Simulation summary

SevenNet-l3i5 (machine-learned potential) predicts that Pb₃CdTe₂S₂ (Pmmm, no. 47) has a volume of the unit cell (Z = 1) of 239.9 Å³ and a volume per atom of 29.98 Å³. MACE-MPA-0 (machine-learned potential) predicts that Bi₃Fe₃S₈ (R3̄m, no. 166) has a volume of the unit cell (hexagonal axes, 42 atoms) of 926.5 Å³ and a volume per atom of 22.06 Å³. LDA predicts that NaCd2 (Fd-3m) has a volume of the unit cell (24 atoms) of 540.2 Å³. SCAN gives ZnAlSbS (R3m, no. 160) a volume of the unit cell (hexagonal axes, Z = 3) of 293.7 Å³. r2SCAN predicts that CsRbPdBr₅Cl (Imm2, no. 44) has a volume of the unit cell of 588.6 Å³ and a number of atoms in the cell of 18. BEEF-vdW gives Pt₃Pd₃Ag₃InGa₂ (Cmm2, no. 35) a volume of the unit cell of 400.9 Å³ and a number of formula units Z of 2. r2SCAN predicts that ordered Hf₀.₈₇₅Zr₀.₁₂₅O₂ (P1̄, no. 2) has a volume of the unit cell (48 atoms) of 555.4 Å³. r2SCAN predicts that Sc₄Te₄Se (C2/m, no. 12) has a volume of the unit cell of 476.6 Å³ and a number of atoms in the cell of 18. HSE06 predicts that Ca₃Al₂Hf₂SiO₁₂ (I4₁/acd, no. 142) has a volume of the unit cell (Z = 8) of 1926 Å³. PET-MAD-S 1.6+D3(BJ) (machine-learned potential) predicts that Cu₂Al₂Se₃Te (C2, no. 5) has a volume of the unit cell of 361.3 Å³ and a number of formula units Z of 2. LDA gives VMoSi₃Ge (Cm, no. 8) a volume of the unit cell (12 atoms) of 156.8 Å³. r2SCAN predicts that LiScNiGa (F4̄3m, no. 216) has a volume of the unit cell (Z = 4) of 226.4 Å³ and a volume per atom of 14.15 Å³. PET-OMAD-S (machine-learned potential) predicts that fcc Au has a volume of the unit cell (4 atoms) of 67.75 Å³ and a volume per atom of 16.94 Å³. MACE-MPA-0 (machine-learned potential) gives BaMn₂Sn₂ (I4/mmm, no. 139) a volume of the unit cell (10 atoms) of 263.4 Å³ and a volume per atom of 26.34 Å³. rVV10 predicts that LaCuGe (P6̄m2, no. 187) has a volume of the unit cell of 67.93 Å³ and a number of formula units Z of 1. r²SCAN+rVV10 gives FeVO₃ (R3̄, no. 148) a volume of the unit cell (hexagonal axes, 30 atoms) of 296.4 Å³.